{"formula": "CuVSSe", "sg": "Pmm2", "xc": "LAK", "remark": "another spin order may be lower", "net moment per formula unit [μB]": 2.0}
{"formula": "Y3Fe6Al2", "sg": "No. 229", "xc": "GGA-PBE", "magnetic moment per formula unit [μB]": 10.19}
{"formula": "MnIr2Sn4", "sg": "R-3m", "xc": "HSE12s", "remark": "not the ground state; doubtful: it relaxed to a cell whose proportions differ from the given one's by over 8%", "magnetic moment per formula unit [μB]": 4.14}
{"formula": "La4Te7", "sg": "No. 111", "xc": "r2SCAN+rVV10", "total magnetic moment [μB per formula unit]": 0.00}